- Li7SbS2 [Immm]: GGA-PBE magnetic moment 0.00 μB/formula unit
- UPd2Si2 [I4/mmm]: r2SCAN-L net magnetic moment 0.00 μB per formula unit
- TeSe2 [C2]: rev-vdW-DF2 magnetic moment 0.00 μB/formula unit
- Cs3VO3(O2) [P212121]: r²SCAN magnetic moment 0.00 μB/formula unit
- PdTeSe [P3m1]: r2SCAN+rVV10 total spin moment per formula unit 0.00 μB
- YMg5 [P21/m]: r²SCAN magnetic moment 0.00 μB per formula unit
- corundum-type Mg4Ta2O9 [P-3c1]: r2SCAN+rVV10 total magnetic moment 0.00 μB/formula unit
- Ra2NbMoO6 [Fm-3m]: r2SCAN+U total spin moment 0.00 μB per formula unit